CaSc4S6 (space group No. 63)
functional: HSE06
theoretical bandgap energy: 0.00 eV

Mg3AuAg2 (space group No. 123)
functional: vdW-DF
formation enthalpy: -0.39 eV atom⁻¹

Ir5GaAl4 (space group P4/mmm)
functional: BEEF-vdW
average DOS within approximately ±0.2 eV of the Fermi level: 0.385 states/eV per atom

V5Se2S2 (space group C2/m)
functional: r2SCAN
G: 48.8 GPa
elastic modulus: 115 GPa
Poisson's ratio ν: 0.17
ρ_calc: 5.22 g/cm³
B: 58.1 GPa
AU: 0.49

C6H10S2 (space group No. 14)
functional: r²SCAN with spin–orbit coupling
r2SCAN gap with SOC: 3.64 eV

Cu2PdCl4 (space group No. 87)
functional: r2SCAN
theoretical bandgap energy: 0.72 eV

In0.35Sn0.35Ge0.3O1.825 glass
functional: r²SCAN+rVV10
remark: a learned potential made the glass
minimum thermal conductivity κ_min at 300 K from the Cahill model: 0.90 W m⁻¹ K⁻¹
high-T Cahill-Watson-Pohl minimum thermal conductivity: 1.0 W m⁻¹ K⁻¹
longitudinal acoustic velocity: 4.89 km/s
S-wave velocity: 2.50 km/s

YRhZn (space group No. 62)
functional: r2SCAN
remark: metallic, and in good metals electrons carry most of the heat
Wiedemann–Franz estimate of κe at T = 300 K: 25 W m⁻¹ K⁻¹
ratio of bulk modulus to shear modulus: 3.51
longitudinal elastic wave velocity (vl): 4.46 km/s
transverse sound velocity: 2.03 km/s
mean sound velocity vm: 2.28 km/s
Debye characteristic temperature: 256 K
κph,min: 0.67 W m⁻¹ K⁻¹